At the DFT-r2SCAN level, Ba4SrB3N6 (Im-3m) shows a lightness (L*) of 37, a CIELAB red-green coordinate a* of 4, a b* value of -8 and a C*ab of 9. According to DFT-r2SCAN, ScPt6Zn5 (Cmmm) has a lightness (L*) of 77, a CIELAB red-green coordinate a* of 0.00, a b* value of -1 and a C*ab of 1. At the DFT-r2SCAN level, Hf4NSe5 (C2/m) shows a lightness (L*) of 71, a CIELAB red-green coordinate a* of -3, a b* value of 2 and a C*ab of 4. At the DFT-r2SCAN level, Ti2CoZn2 (I4/mmm) shows a lightness (L*) of 78, a CIELAB red-green coordinate a* of 0.00, a b* value of 2 and a C*ab of 2.